First-principles data

With DFT (r2SCAN), we obtain for Ca2ZnP2 [Cmc21, No. 36] a unit cell volume (20 atoms) of 439.4 Å³ and a volume per atom of 21.97 Å³.
With DFT-PBEsol, we obtain for ordered BaZr0.5Ti0.5O3 [Fm-3m, No. 225] a unit cell volume of 539.8 Å³ and a number of atoms in the cell of 40.
With DFT-PBE, we obtain for ScInN2 [R-3m] a unit cell volume (hexagonal axes, 12 atoms) of 147.3 Å³ and a volume per atom of 12.27 Å³.
Calculations on NbTaAl [Imma] with vdW-DF-cx yield a unit cell volume (12 atoms) of 208.9 Å³ and a volume per atom of 17.41 Å³.
Calculations on CsB3S5 [P1, No. 1] with DFT-PBEsol yield a unit cell volume of 207.3 Å³ and a number of atoms in the cell of 9.
With vdW-DF-cx, we obtain for NdRuBr [P-3m1, No. 164] a unit cell volume (6 atoms) of 164.5 Å³.
Calculations on Rb2H2Te [C2/c] with hybrid DFT (HSE06) yield a unit cell volume of 629.8 Å³ and a number of atoms in the cell of 20.
Calculations on dhcp aluminium with DFT-PBEsol yield a unit cell volume of 65.01 Å³ and a number of atoms in the cell of 4.
Calculations on SnGe3 [Cm, No. 8] with DFT-PBEsol yield a unit cell volume of 615.6 Å³ and a number of formula units Z of 6.
Calculations on KScAg4O4 [I-4m2, No. 119] with DFT (r2SCAN) yield a unit cell volume (20 atoms) of 309.5 Å³.
Calculations on Hf2NbWO8 [P1] with DFT-PBE yield a unit cell volume (12 atoms) of 134.9 Å³.
With SevenNet-0 (machine-learned potential), we obtain for CrB4 [Immm] a unit cell volume of 74.47 Å³, a number of formula units Z of 2 and a volume per atom of 7.447 Å³.